Computed values

r²SCAN run on BaCoPr₂S₅ (space group I4/mcm, no. 140) finished: vibrational entropy at 50 K = 36.0 J/(mol K), vibrational entropy at 100 K = 110.7 J/(mol K), vibrational entropy at 200 K = 228.6 J/(mol K), vibrational entropy at 298 K = 309.6 J/(mol K), vibrational entropy at 600 K = 460.8 J/(mol K), vibrational entropy at 1000 K = 574.2 J/(mol K)
PBEsol+DMFT run on CaIn₂Pd, (001)-oriented film, roughly 8 Å in thickness, outermost In sites occupied by Al finished: Sommerfeld coefficient = 4.768 mJ/(mol K²)
r²SCAN run on N₃Sr₂V (space group C2/c, no. 15) finished: vibrational entropy at 50 K = 11.4 J/(mol K), vibrational entropy at 100 K = 40.8 J/(mol K), vibrational entropy at 200 K = 95.4 J/(mol K), vibrational entropy at 298 K = 138.6 J/(mol K), vibrational entropy at 600 K = 229.2 J/(mol K), vibrational entropy at 1000 K = 301.8 J/(mol K)
r²SCAN run on Cu₃Sn co-doped with Ni (15 of 30 Cu sites) and Al (2 of 10 Sn sites) finished: ΔV/V on formation from the elements = -11.80 %, formation enthalpy ΔHf = -0.1382 eV/atom, energy above the convex hull of competing phases = 0.0676 eV/atom
PBEsol+DMFT run on PtPdNiAl (space group Pmmm) finished: Sommerfeld coefficient = 19.144 mJ/(mol K²)
r²SCAN+rVV10 run on BiGe₂La₂ (space group P4/mbm, no. 127) finished: convex hull distance ΔE_hull = 92 meV atom⁻¹, E_coh per atom = 4.73 eV atom⁻¹, DOS at EF = 0.45 per eV per atom, bare Sommerfeld coefficient = 5.25 mJ/(mol K²), density ρ = 7.75 g/cm3, formation energy with SOC = -0.890 eV atom⁻¹
r²SCAN run on amorphous Fe60Y19B14Si7 (remark: a learned potential made the glass) finished: phonon entropy at 300 K = 3.45 k_B per atom, zero-point energy = 42.2 meV atom⁻¹
r²SCAN+rVV10 run on BaSb₂Zn₂ (space group Pnma, no. 62) finished: constant-volume heat capacity at 50 K = 62.0 J/(mol K), constant-volume heat capacity at 100 K = 99.5 J/(mol K), constant-volume heat capacity at 200 K = 117.0 J/(mol K), constant-volume heat capacity at 298 K = 121.0 J/(mol K), constant-volume heat capacity at 600 K = 124.0 J/(mol K), constant-volume heat capacity at 1000 K = 124.5 J/(mol K)
PBEsol+DMFT run on CoNiPt2 (space group P-6m2) finished: Sommerfeld coefficient = 75.92 mJ/(mol K²)
r²SCAN+rVV10 run on melt-quenched amorphous Si₂₂.₄La₁₃.₁O₆₄.₅ (remark: a learned potential made the glass) finished: phonon entropy at 300 K = 2.19 k_B per atom, zero-point energy = 86.1 meV atom⁻¹
PBEsol+DMFT run on O₄TiW (space group C2/m, no. 12), fixed TiVO₄ cell finished: Sommerfeld coefficient = 5.754 mJ/(mol K²)
PBEsol+DMFT run on CaP₄Pd₂ (space group I4/mmm, no. 139) finished: Sommerfeld coefficient = 1.232 mJ/(mol K²)
r²SCAN run on RhTi₂ (space group Cmcm, no. 63) finished: convex hull distance ΔE_hull = 46 meV atom⁻¹, E_coh per atom = 5.56 eV atom⁻¹, DOS at EF = 0.77 per eV per atom, bare Sommerfeld coefficient = 5.43 mJ/(mol K²), density ρ = 7.21 g/cm3 [experiment: RhTi2 (phase not stated): Sommerfeld coefficient 4.74 mJ/(mol K²) (low-temperature specific heat), density 6.76 g/cm³]
PBEsol+DMFT run on IrNi4 (space group I4/m), (110) surface, 11.9 Å film finished: Sommerfeld coefficient = 36.095 mJ/(mol K²)
r²SCAN run on NiPdRhSc (space group Pmmm, no. 47) finished: convex hull distance ΔE_hull = 60 meV atom⁻¹, E_coh per atom = 5.16 eV atom⁻¹, DOS at EF = 0.66 per eV per atom, bare Sommerfeld coefficient = 6.24 mJ/(mol K²), density ρ = 9.02 g/cm3
r²SCAN run on CrPd₁₄Te (space group P4/mmm, no. 123) finished: convex hull distance ΔE_hull = 25 meV atom⁻¹, E_coh per atom = 4.05 eV atom⁻¹, DOS at EF = 1.15 per eV per atom, bare Sommerfeld coefficient = 43.5 mJ/(mol K²), density ρ = 11.36 g/cm3, formation energy with SOC = -0.095 eV atom⁻¹
PBEsol+DMFT run on Al₃NiSc₃Si₂ (space group P-62m, no. 189), (10-10) surface plane, thickness t = 5.7 Å finished: Sommerfeld coefficient = 7.848 mJ/(mol K²)
r²SCAN run on Li2GeF6 (space group P42/mnm) finished: vibrational entropy at 50 K = 9.0 J/(mol K), vibrational entropy at 100 K = 37.8 J/(mol K), vibrational entropy at 200 K = 110.7 J/(mol K), vibrational entropy at 298 K = 174.6 J/(mol K), vibrational entropy at 600 K = 312.3 J/(mol K), vibrational entropy at 1000 K = 423.0 J/(mol K)
r²SCAN run on B₆Ir₈Mg₃ (space group Fmmm, no. 69) finished: convex hull distance ΔE_hull = 7 meV atom⁻¹, E_coh per atom = 6.29 eV atom⁻¹, DOS at EF = 0.16 per eV per atom, bare Sommerfeld coefficient = 6.5 mJ/(mol K²), density ρ = 12.66 g/cm3, formation energy with SOC = -0.433 eV atom⁻¹
r²SCAN run on Mg2Ir12Si7 (space group P-6) finished: convex hull distance ΔE_hull = 24 meV atom⁻¹, E_coh per atom = 6.43 eV atom⁻¹, DOS at EF = 0.25 per eV per atom, bare Sommerfeld coefficient = 12.2 mJ/(mol K²), density ρ = 13.85 g/cm3, formation energy with SOC = -0.618 eV atom⁻¹
r²SCAN run on BaPdPt (space group Imma, no. 74) finished: convex hull distance ΔE_hull = 0.0 meV atom⁻¹, E_coh per atom = 4.71 eV atom⁻¹, DOS at EF = 0.24 per eV per atom, bare Sommerfeld coefficient = 1.68 mJ/(mol K²), density ρ = 11.38 g/cm3, formation energy with SOC = -0.744 eV atom⁻¹
r²SCAN run on CoNiSc₂ (space group P4/mmm, no. 123) finished: convex hull distance ΔE_hull = 0.0 meV atom⁻¹, E_coh per atom = 4.76 eV atom⁻¹, DOS at EF = 0.43 per eV per atom, bare Sommerfeld coefficient = 4.08 mJ/(mol K²), density ρ = 5.53 g/cm3
r²SCAN run on mu-Nb6Fe7 (space group R-3m) finished: convex hull distance ΔE_hull = 0.0 meV atom⁻¹, E_coh per atom = 5.51 eV atom⁻¹, DOS at EF = 0.80 per eV per atom, bare Sommerfeld coefficient = 24.4 mJ/(mol K²), density ρ = 8.37 g/cm3
PBEsol+DMFT run on MoO₁₀Rh₂W (space group Pmm2, no. 25) finished: Sommerfeld coefficient = 13.02 mJ/(mol K²)
r²SCAN run on FeSi-type CoSi finished: vibrational entropy at 50 K = 1.0 J/(mol K), vibrational entropy at 100 K = 6.8 J/(mol K), vibrational entropy at 200 K = 24.6 J/(mol K), vibrational entropy at 298 K = 40.0 J/(mol K), vibrational entropy at 600 K = 71.8 J/(mol K), vibrational entropy at 1000 K = 96.6 J/(mol K) [experiment: standard entropy 10.3 cal/(mol K) (single crystal, 298 K)]
r²SCAN run on Nb₂PtRh (space group I4/mmm, no. 139) finished: convex hull distance ΔE_hull = 0.0 meV atom⁻¹, E_coh per atom = 6.60 eV atom⁻¹, DOS at EF = 0.72 per eV per atom, bare Sommerfeld coefficient = 6.76 mJ/(mol K²), density ρ = 12.65 g/cm3, formation energy with SOC = -0.607 eV atom⁻¹
PBEsol+DMFT run on Ag₂Pd₃Sn (space group P2/m, no. 10), (001) surface plane, thickness t = 6.9 Å finished: Sommerfeld coefficient = 5.034 mJ/(mol K²)
a learned potential, harmonic, at constant volume, without any electrons' part, on a structure that the potential relaxed and DFT didn't run on BCo₅Ge₂ (space group I4/mcm, no. 140) finished: lattice specific heat Cv at 298 K (harmonic phonons, ML potential) = 177.6 J/(mol K)
r²SCAN run on Al₇Au₂Sr₃ (space group R-3m, no. 166) finished: convex hull distance ΔE_hull = 61 meV atom⁻¹, E_coh per atom = 3.55 eV atom⁻¹, DOS at EF = 0.42 per eV per atom, bare Sommerfeld coefficient = 11.9 mJ/(mol K²), density ρ = 5.39 g/cm3, formation energy with SOC = -0.445 eV atom⁻¹
r²SCAN run on Ca2Pd4InSi3 (space group P-4m2) finished: convex hull distance ΔE_hull = 60 meV atom⁻¹, E_coh per atom = 4.43 eV atom⁻¹, DOS at EF = 0.46 per eV per atom, bare Sommerfeld coefficient = 10.9 mJ/(mol K²), density ρ = 6.32 g/cm3
r²SCAN run on Sr6TiRu2O12 (space group C2/m) finished: constant-volume heat capacity at 50 K = 80 J/(mol K), constant-volume heat capacity at 100 K = 210 J/(mol K), constant-volume heat capacity at 200 K = 363 J/(mol K), constant-volume heat capacity at 298 K = 433 J/(mol K), constant-volume heat capacity at 600 K = 496 J/(mol K), constant-volume heat capacity at 1000 K = 512 J/(mol K)
r²SCAN, harmonic run on Al₂InN₃ (space group Cmc2₁, no. 36) finished: first phonon band gap edge ratio from r2SCAN (upper/lower, 1 when there is no gap) = 1.23, ZPVE (r²SCAN) = 86.2 meV atom⁻¹, entropy of lattice vibrations at 298 K at the r2SCAN level = 83.4 J/(mol K)